First-principles data

Task: estimate the r2SCAN result for KGe3TaO9 (P-6c2, no. 188).
Answer: linear pressure coefficient of Eg 56.2 meV/GPa, calculated band-gap deformation potential dE_g/d ln V -3.69 eV, calculated hydrostatic deformation potential of the lowest direct gap (dE/d ln V) -4.12 eV and B 65.6 GPa

Q: What does LDA give for hexagonal close-packed Al (shear strain of +1.2% between the [1-100] and [0001] directions)?
A: The lowest optical phonon frequency at Γ (imaginary shown as negative) is 153.4 cm-1.

Q: What does HSE06 give for K4La3PuO8 (R-3m)?
A: The calculated Eg is 2.60 eV.

Task: estimate the r2SCAN+rVV10 result for CaB2N2H10 (C2).
Answer: elastic constant C11 49.8 GPa, elastic constant C12 10.7 GPa, elastic constant C13 13.7 GPa, elastic constant C22 34.8 GPa, elastic constant C23 12.5 GPa and elastic constant C33 39.4 GPa

Q: What does r2SCAN give for SrZrP2 (R3m)?
A: The Re(ε) at 633 nm is 0.08 and the ε2 at 633 nm is 9.8.

Task: estimate the r2SCAN result for LaMgCo (P-62m, no. 189).
Answer: formation enthalpy 0.07 eV/atom

Task: estimate the r2SCAN result for IrAu2Zn6 (C2/m, no. 12).
Answer: elastic constant C11 215 GPa, elastic constant C12 108 GPa, elastic constant C13 95.0 GPa, elastic constant C22 185 GPa, elastic constant C23 150 GPa and elastic constant C33 188 GPa

Q: What does r2SCAN give for half-Heusler ErNiSb (F-43m, no. 216)?
A: The dominant Raman mode frequency is 180 cm-1, the percentage share of the strongest Raman line in the spectrum's area is 85, the Raman scattering efficiency S of the strongest mode is 9600 ×10⁻⁹ per cm per sr, the total Raman efficiency S_tot is 11000 ×10⁻⁹ per cm per sr and the orientationally averaged clamped-ion permittivity is 16.60.

Task: estimate the r2SCAN result for V4Cr3Pt (P4/mmm, no. 123).
Answer: magnetic polarization J 0.021 T and spin polarization of the density of states at the Fermi level 79 %

Q: What does r2SCAN+rVV10 give for Ca6Br5Cl7 (Amm2, no. 38)?
A: The dNN(Ca–Cl) is 2.72 angstrom and the dNN(Ca–Br) is 2.86 angstrom.

Q: What does r2SCAN+rVV10 give for BaCaAsH (P6_3mc, no. 186)?
A: The principal component of the electric field gradient at the barium site is -2.18 ×10²¹ V/m², the η of the EFG at Ba is 0.00, the Ba quadrupolar coupling magnitude is 12.5 MHz, the highest-frequency Ba NQR line is 6.23 MHz, the principal component of the electric field gradient at the calcium site is 1.97 ×10²¹ V/m² and the η of the EFG at Ca is 0.00.

Q: What does r2SCAN+rVV10 give for Rb2SrCl6 (C2/m, no. 12)?
A: The principal component of the electric field gradient at the rubidium site is -1.72 ×10²¹ V/m², the η of the EFG at Rb is 0.85, the Rb quadrupolar coupling magnitude is 5.55 MHz, the highest-frequency Rb NQR line is 3.09 MHz, the principal component of the electric field gradient at the strontium site is -6.06 ×10²¹ V/m² and the η of the EFG at Sr is 0.80.

Q: What does HSE06 + SOC give for an AlGaN (31.25% Al)/In0.0625Al0.6875Ga0.25N heterostructure, coherently strained to (0001)-oriented Al0.75Ga0.25N (remark: this method failed a lab check: barrier for holes)?
A: The Ev(first layer) - Ev(second layer) is 0.126 eV.

Task: estimate the GAM result for CuAg3Hg2Sn2S4Se4 (P1, no. 1).
Answer: volume 28.0 Å³ per atom

Task: estimate the HSE06 result for a K-for-Sr substitution (K_Sr) in SrRu2BGe2 (P4/mmm, no. 123) (site fraction 1/4).
Answer: energy of substitution 1.50 eV

Task: estimate the r2SCAN result for Sc6TiIn5 (Cmmm, no. 65).
Answer: mean Bader atomic volume of scandium 13.5 Å^3, mean Bader atomic volume of titanium 21.6 Å^3 and mean Bader atomic volume of indium 32.6 Å^3

Q: What does HSE06 give for Au on Si's site next to N on Si's site in diamond cubic Si (Fd-3m)?
A: The Eb ((Au_Si-N_Si)¹⁺ formed from Au_Si⁰ + N_Si¹⁺, energy released on pairing) is 1.43 eV, the Eb ((Au_Si-N_Si)⁰ formed from Au_Si⁰ + N_Si⁰, energy released on pairing) is 1.72 eV and the Eb ((Au_Si-N_Si)¹⁻ formed from Au_Si¹⁻ + N_Si⁰, energy released on pairing) is 1.65 eV.

Q: What does r2SCAN give for SrCu(SO4)2 (P-1, no. 2)?
A: The hole effective mass at 15° from the normal to the ac plane is 6.1 m_0 and the effective mass of holes at 15° to the a-axis is 26 m_0.

Q: What does r2SCAN+U shifted to the HSE06 gap give for Rb2NiPd2O6 (C2/m, no. 12)?
A: The n(589 nm, E ⊥ ab) is 2.18, the n (E ∥ a, λ = 589 nm) is 2.62 and the index of refraction for b-polarized light (589 nm) is 2.63.

Q: What does r2SCAN give for Zr3Sc3Ru2Pd4 (I4/mmm) (+1.6% biaxial strain in the (110) plane)?
A: The lowest optical phonon frequency at Γ (imaginary shown as negative) is 59.57 cm-1.

Q: What does r2SCAN+rVV10 give for MnTiTe3 (R-3, no. 148)?
A: The elastic constant C15 is 1.7 GPa.

Q: What does r2SCAN give for Y2Mn2FeCoGe4 (C222, no. 21)?
A: The lowest optical phonon frequency at Γ (imaginary shown as negative) is 73.97 cm-1.

Q: What does r2SCAN give for the LiZnN(110) surface (F-43m, no. 216)?
A: The surface formation energy is 1.17 J/m².

Task: estimate the r2SCAN result for Ta4Au (I4/m, no. 87) (+2% equibiaxial strain in (110), other strain components zero) (remark: without LO-TO splitting).
Answer: ω_max(Γ) 171 cm-1